{"formula": "Bi₄S₄I₃Cl", "sg": "Cm", "xc": "rVV10", "remark": "without LO-TO splitting", "highest zone-center phonon frequency [cm-1]": 238}
{"formula": "Mg₂PdPt₉", "sg": "P4/mmm", "xc": "r2SCAN meta-GGA", "resistivity times mean free path along worst axis [×10⁻¹⁶ Ω m²]": 11.2}
{"formula": "Ba₂Mg₆AgGa", "sg": "R3̄m", "xc": "r2SCAN meta-GGA", "plasma frequency [eV]": 2.70, "rms Fermi velocity [×10⁵ m/s]": 4.08, "resistivity times mean free path [×10⁻¹⁶ Ω m²]": 28.6, "lowest plasma frequency [eV]": 2.01, "highest plasma frequency [eV]": 2.98, "resistivity times mean free path along best axis [×10⁻¹⁶ Ω m²]": 23.9}
{"formula": "rutile-type zirconium oxide", "sg": "P4₂/mnm", "case": "biaxial ε∥ = +2%, (001) plane", "xc": "PET-MAD-S 1.6 (machine-learned potential)", "mean lattice thermal conductivity at 300 K [W/(m K)]": 14.44, "lattice thermal conductivity across the c axis at 300 K [W/(m K)]": 11.84, "lattice thermal conductivity along the c axis at 300 K [W/(m K)]": 19.63, "mean lattice thermal conductivity at 300 K with a single isotope of each element [W/(m K)]": 14.63, "experiment": "unstrained ZrO2 (phase not stated): thermal conductivity 2 W/(m K) (ceramic, stabilised), thermal conductivity 0.0195 W/(cm K) (ceramic, 298 K), thermal conductivity 1.97 W/(m K)"}
{"formula": "Zr₂GeAs", "sg": "R3̄m", "xc": "r2SCAN meta-GGA", "nearest neighbours (Zr–Ge) [Å]": 2.72, "nearest neighbours (Zr–As) [Å]": 2.75}
{"formula": "Ca3Rh2Ge3O12", "sg": "Ia-3d", "xc": "r2SCAN meta-GGA", "shear modulus [GPa]": 67.1, "Young's modulus [GPa]": 174, "Poisson ratio": 0.30, "density [g/cm³]": 5.18, "hydrostatic bulk modulus [GPa]": 146, "universal anisotropy index": 0.10}
{"formula": "YAgZrS₄", "sg": "Imma", "case": "Cl at the S position (next to 1 Ag, 2 Y and 1 Zr), substituted fraction x = 1/16", "xc": "HSE06 hybrid DFT", "remark": "doubtful: it includes the strain energy of another functional's geometry", "substitution energy [eV]": -0.1}
{"formula": "Zr2AgAl2", "sg": "P4/mbm", "xc": "N12", "formation energy [eV/atom]": -0.4}
{"formula": "V14Mo14O76Se", "sg": "R3", "xc": "r²SCAN+rVV10", "net magnetic moment [μB/atom]": 0.0}
{"formula": "Hf6ZrTi2", "sg": "P6/mmm", "xc": "r2SCAN meta-GGA", "unscreened plasma energy of free electrons [eV]": 2.83, "least unscreened plasma energy over polarisations [eV]": 2.52, "lowest plasmon [eV]": 16.84, "sunlight absorbed by an opaque piece [%]": 42, "daylight through a 10 nm film [%]": 18, "width of hyperbolic range [eV]": 0.00}
{"formula": "PaPu₂Zn₆", "sg": "R3̄m", "xc": "r2SCAN meta-GGA", "sizes of spin moments (with spin-orbit coupling, Pa) [μB]": 0.78, "sizes of spin moments (with spin-orbit coupling, Pu) [μB]": 4.76, "net spin moment (with spin-orbit coupling) [μB per formula unit]": 11.92}
{"formula": "Tc₂Cl₈F", "sg": "C2/m", "xc": "r2SCAN meta-GGA", "Neel temperature [K]": 105, "mean field temperature [K]": 165, "Curie Weiss temperature [K]": 101, "magnon bandwidth [meV]": 52, "fastest magnon speed [km/s]": 7.8}
{"formula": "Ba₄SbAsBr₂", "sg": "P2/m", "xc": "r²SCAN+rVV10", "distance to the next valence band [eV]": 0.09}
{"formula": "VAu₃", "sg": "P4/nmm", "xc": "r2SCAN meta-GGA", "formation energy [eV/atom]": 0.0}
{"formula": "NaTl₂Cr₃F₁₂", "sg": "C2/m", "xc": "r²SCAN+U", "sizes of spin moments (with spin-orbit coupling, Cr) [μB]": 2.37}
{"formula": "melt-quenched amorphous B₀.₀₅₉C₀.₉₄₁:H (15 at.% H, 1.950 g/cm3)", "xc": "r²SCAN+rVV10", "remark": "a learned potential made the glass", "harmonic heat capacity (500 K) [J/(g K)]": 1.41, "harmonic heat capacity (600 K) [J/(g K)]": 1.60}
{"formula": "SrBiO₃", "sg": "C2/c", "xc": "r2SCAN meta-GGA", "mean electron effective mass [m_e]": 0.42}
{"formula": "Mg₃In₄Ga", "sg": "I4/mmm", "xc": "r2SCAN meta-GGA", "quadrupole coupling size (Ga) [MHz]": 6.21, "highest NQR line (Ga) [MHz]": 3.10}
{"formula": "InAl₃B₂P₆", "sg": "P3m1", "case": "Si at the Al position (site 1 of 3), substituted fraction x = 1/9", "xc": "B3PW91", "remark": "doubtful: the moment doesn't fit the electron count, so bands are partly filled on this k-mesh", "net spin moment of the cell [μB]": 0.500, "largest spin moment on one atom [μB]": 0.018}
{"formula": "MgIr₂O₆", "sg": "P4₂/mnm", "case": "(100)-oriented surface, terminated by 3 O over MgIr₂", "xc": "r2SCAN meta-GGA", "work function [eV]": 6.2}
{"formula": "Ag₂In₂SO₃", "sg": "Pm", "case": "neutral Ag vacancy defect (next to 1 O and 1 S), calculated in a cell of 32 atoms", "xc": "HSE06 hybrid DFT", "calculated widest gap near the Fermi level [eV]": 0.260, "calculated gap between filled and empty levels [eV]": 0.000}
{"formula": "CaPdAgZn", "sg": "R3m", "xc": "r2SCAN meta-GGA", "states at the Fermi level per eV per atom of its element (Ca 3d)": 0.37, "states at the Fermi level per eV per atom of its element (Pd 4d)": 0.14, "states at the Fermi level per eV per atom of its element (Ag 4d)": 0.031, "states at the Fermi level per eV per atom of its element (Zn 3d)": 0.008}
{"formula": "HfZrAu₂Ge₄", "sg": "P4mm", "xc": "r2SCAN meta-GGA", "unscreened plasma energy of free electrons [eV]": 4.58, "least unscreened plasma energy over polarisations [eV]": 4.09, "lowest plasmon [eV]": 16.40, "plasmonic quality −ε1/ε2 at 633 nm": 0.14, "sunlight absorbed by an opaque piece [%]": 38, "daylight through a 10 nm film [%]": 18}
{"formula": "Cu4As", "sg": "I4/m", "xc": "PET-OMAD-S (machine-learned potential)", "lowest optical phonon at the zone centre (negative if imaginary) [cm⁻¹]": 108.5}
{"formula": "Mn₂Sb₃O₆Cl", "sg": "P2/c", "case": "Mössbauer hyperfine parameters of 121Sb", "xc": "r²SCAN+rVV10", "mean isomer shift against InSb [mm/s]": -2.97}
{"formula": "CaPdGa₂Ge", "sg": "I4mm", "xc": "PET-OMat-S (machine-learned potential)", "lowest optical phonon at the zone centre (negative if imaginary) [cm⁻¹]": 84.48}
{"formula": "AgZn₅Al₆", "sg": "Cmmm", "xc": "r2SCAN meta-GGA", "mean Bader charge (Ag) [e]": -0.96, "mean Bader charge (Zn) [e]": -0.40, "mean Bader charge (Al) [e]": 0.50}
{"formula": "SrYPd₂In₄", "sg": "Amm2", "xc": "r2SCAN meta-GGA", "remark": "metallic, and in good metals electrons carry most of the heat", "bulk over shear modulus": 2.41, "longitudinal sound speed [km/s]": 3.84, "transverse sound speed [km/s]": 1.99, "mean sound speed [km/s]": 2.22, "Debye temperature [K]": 232, "minimum lattice thermal conductivity [W/(m K)]": 0.53}
{"formula": "C₁₄H₁₀AgN₅O₃S₂", "sg": "P2/c", "case": "(001)-oriented surface, terminated by O over AgNO, from the bulk band edges", "xc": "r²SCAN+rVV10", "surface electron affinity [eV]": 4.9}
{"formula": "Mg₂Cd₃S₅", "sg": "Imm2", "case": "under biaxial strain of +2% in the (100) plane, other dimensions fixed", "xc": "DFT-LDA", "energy relative to the unstrained cell [meV/atom]": 8.099, "mean in-plane stress, positive in tension [GPa]": 2.652}
{"formula": "ScZn₂Al", "sg": "Amm2", "xc": "r2SCAN meta-GGA", "states at the Fermi level per eV per atom of its element (Sc 3d)": 1.09, "states at the Fermi level per eV per atom of its element (Zn 3d)": 0.016, "states at the Fermi level per eV per atom of its element (Al 3p)": 0.34}
{"formula": "Sc₁₆O₁₅", "sg": "R3̄m", "xc": "r2SCAN meta-GGA", "colour CIELAB (L*)": 92, "colour CIELAB (a*)": 1, "colour CIELAB (b*)": 7, "colour CIELAB (C*)": 7}